Calculated properties

Ti2NbNiSi8 (space group Pmm2)
functional: PET-OMat-S (machine-learned potential)
unit cell volume: 170.2 Å³
number of atoms in the cell: 12

Ca3Cu2P2S (space group R-3m, rhombohedral)
functional: r²SCAN+rVV10
volume of the unit cell (hexagonal axes, 24 atoms): 463.0 Å³

Au2PdAg (space group Fm-3m, cubic)
functional: DFT (PBEsol)
unit-cell volume: 261.0 Å³
number of atoms in the cell: 16
volume per atom: 16.31 Å³

beryllium aluminum oxide (space group P2_1/m, monoclinic)
functional: DFT (LDA)
unit cell volume: 139.6 Å³
number of atoms in the cell: 14

aluminum iodate (space group P6_3, hexagonal)
functional: hybrid DFT (HSE06)
cell volume V: 375.7 Å³
number of formula units Z: 2

Mg2PBr (space group R3m, rhombohedral)
functional: DFT (PBE)
cell volume V (hexagonal axes, Z = 3): 340.2 Å³

CuNiSb2 (space group P-3m1, trigonal)
functional: vdW-DF-C09
volume of the conventional unit cell: 73.35 Å³
number of formula units Z: 1
volume per atom: 18.34 Å³

MoAsP (space group P1, triclinic)
functional: DFT (r2SCAN)
unit-cell volume: 190.9 Å³
number of atoms in the cell: 12

Ni3Cu5 (space group Cm, monoclinic)
functional: DFT (PBEsol)
unit cell volume: 175.8 Å³
number of atoms in the cell: 16
volume per atom: 10.98 Å³

Na4OBr2 (space group I4/mmm)
functional: DFT (r2SCAN)
volume of the conventional unit cell: 298.6 Å³
number of atoms in the cell: 14
volume per atom: 21.33 Å³

ordered Cd0.6Zn0.4Se0.2S0.6Te0.2 (space group Cm, monoclinic)
functional: Stillinger-Weber (force field)
conventional cell volume (20 atoms): 498.3 Å³

BeCuAgSiS4 (space group I-4, tetragonal)
functional: DFT (LDA)
unit-cell volume: 272.3 Å³
number of formula units Z: 2
volume per atom: 17.02 Å³

Ti4NbNi5Sn5 (space group R3m, rhombohedral)
functional: DFT (r2SCAN)
unit-cell volume (hexagonal axes, Z = 3): 777.1 Å³

AlB3N4 (space group P-6m2, hexagonal)
functional: rev-vdW-DF2
conventional cell volume (8 atoms): 85.82 Å³

SiGe7 (space group P-43m)
functional: GFN1-xTB (tight binding)
unit-cell volume: 192.1 Å³
number of formula units Z: 1
volume per atom: 24.01 Å³

Sr3La2Pb3 (space group P6_3/mcm, hexagonal)
functional: DFT (r2SCAN)
cell volume: 609.9 Å³
number of formula units Z: 2